Calculated properties

Compound  Space group  System  Theory  Mean radial displacement of the defect's first coordination shell (positive outward) [Å]  Largest host-atom relaxation distance [Å]
TaVMn2Ir2Al2  P-4m2  neutral Ir-on-V antisite, 32-atom cell  r2SCAN meta-GGA  0.028  0.068
beta-CaB2H8  P42/m, no. 84  neutral V_H (site 3 of 3), periodic cell with 44 atoms  DFT (PBEsol)  -0.060  1.055